Calculated properties

| formula | symmetry | system | theory | n (film, λ = 193 nm) | imaginary refractive index k of the film at 193 nm |
|---|---|---|---|---|---|
| La4SbO4Cl | No. 65 | gap: HSE06, wavelength: 193, period: 100, width: 30, height: 150 | r2SCAN with the gap of HSE06, with independent particles | 2.47 | 1.31 |